When SrPbNdCoTi2O9 (space group #158) is calculated with r2SCAN+rVV10, the conventional cell volume (Z = 2) is 342.0 Å³. When W3CrB4 (space group #44) is calculated with PET-OMat-S (machine-learned potential), the conventional cell volume is 160.7 Å³ and the number of atoms in the cell is 16. We ran HISS on Ti6InGa (space group #187) and found that its conventional cell volume is 134.8 Å³, its number of formula units Z is 1 and its volume per atom is 16.85 Å³. We ran r2SCAN on YbNi4P2 (space group #136) and found that its conventional cell volume is 175.4 Å³, its number of formula units Z is 2 and its volume per atom is 12.53 Å³. We ran r2SCAN on Li3Sc(BO3)2 (space group #14) and found that its conventional cell volume (Z = 2) is 232.1 Å³. We ran PBE on Zn2SSe (space group #156) and found that its conventional cell volume is 261.2 Å³, its number of atoms in the cell is 12 and its volume per atom is 21.77 Å³. When ruthenium monoboride (space group #71) is calculated with PBEsol, the conventional cell volume (Z = 4) is 80.92 Å³. When ThSnTe3 (space group #62) is calculated with r2SCAN+rVV10, the conventional cell volume (Z = 4) is 781.6 Å³ and the volume per atom is 39.08 Å³.